Computed values

1. rhombohedral AlTe₃Y [R3m], temperature: 300: Boltzmann equation in PET-MAD, on a structure that the potential relaxed and DFT didn't mean lattice thermal conductivity κ_L at 300 K (BTE, machine learning potential) 6.50 W/(m K), κ_ph at 300 K along the most thermally conductive direction, from the BTE using a machine learning potential (MLP) 9.14 W/(m K), smallest principal value of the MLIP-based BTE lattice thermal conductivity tensor at 300 K 1.20 W/(m K), κ_ph anisotropy ratio (max/min, 300 K, MLFF + BTE) 7.62, orientation-averaged phonon thermal conductivity at 300 K excluding phonon-isotope scattering (BTE with MLIP force constants) 6.75 W/(m K), average phonon linewidth-to-frequency ratio at 300 K from the Boltzmann transport equation with a machine-learned interatomic potential 0.9 %
2. BaHfN2 [P4/nmm], temperature: 300: Boltzmann equation in PET-MAD, on a structure that the potential relaxed and DFT didn't mean lattice thermal conductivity κ_L at 300 K (BTE, machine learning potential) 7.90 W/(m K), κ_ph at 300 K along the most thermally conductive direction, from the BTE using a machine learning potential (MLP) 9.22 W/(m K), smallest principal value of the MLIP-based BTE lattice thermal conductivity tensor at 300 K 5.25 W/(m K), κ_ph anisotropy ratio (max/min, 300 K, MLFF + BTE) 1.75, orientation-averaged phonon thermal conductivity at 300 K excluding phonon-isotope scattering (BTE with MLIP force constants) 7.93 W/(m K), average phonon linewidth-to-frequency ratio at 300 K from the Boltzmann transport equation with a machine-learned interatomic potential 1.3 %
3. orthorhombic AgNa₃O₂ [Ibam], temperature: 300: Boltzmann equation in PET-MAD, on a structure that the potential relaxed and DFT didn't mean lattice thermal conductivity κ_L at 300 K (BTE, machine learning potential) 4.32 W/(m K), κ_ph at 300 K along the most thermally conductive direction, from the BTE using a machine learning potential (MLP) 4.81 W/(m K), smallest principal value of the MLIP-based BTE lattice thermal conductivity tensor at 300 K 3.61 W/(m K), κ_ph anisotropy ratio (max/min, 300 K, MLFF + BTE) 1.33, orientation-averaged phonon thermal conductivity at 300 K excluding phonon-isotope scattering (BTE with MLIP force constants) 4.33 W/(m K), average phonon linewidth-to-frequency ratio at 300 K from the Boltzmann transport equation with a machine-learned interatomic potential 3.4 %
4. rhombohedral Cs₄P₂Zn [R3̄m], temperature: 300: Boltzmann equation in PET-MAD (on a structure that the potential relaxed and DFT didn't) mean lattice thermal conductivity κ_L at 300 K (BTE, machine learning potential) 0.60 W/(m K), κ_ph at 300 K along the most thermally conductive direction, from the BTE using a machine learning potential (MLP) 0.60 W/(m K), smallest principal value of the MLIP-based BTE lattice thermal conductivity tensor at 300 K 0.50 W/(m K), κ_ph anisotropy ratio (max/min, 300 K, MLFF + BTE) 1.19, orientation-averaged phonon thermal conductivity at 300 K excluding phonon-isotope scattering (BTE with MLIP force constants) 0.60 W/(m K), average phonon linewidth-to-frequency ratio at 300 K from the Boltzmann transport equation with a machine-learned interatomic potential 4.9 %
5. cubic F₃Ga [Fd3̄m], temperature: 300: Boltzmann equation in PET-MAD, on a structure that the potential relaxed and DFT didn't mean lattice thermal conductivity κ_L at 300 K (BTE, machine learning potential) 5.91 W/(m K), κ_ph at 300 K along the most thermally conductive direction, from the BTE using a machine learning potential (MLP) 5.91 W/(m K), smallest principal value of the MLIP-based BTE lattice thermal conductivity tensor at 300 K 5.91 W/(m K), κ_ph anisotropy ratio (max/min, 300 K, MLFF + BTE) 1.00, orientation-averaged phonon thermal conductivity at 300 K excluding phonon-isotope scattering (BTE with MLIP force constants) 5.93 W/(m K), average phonon linewidth-to-frequency ratio at 300 K from the Boltzmann transport equation with a machine-learned interatomic potential 2.2 %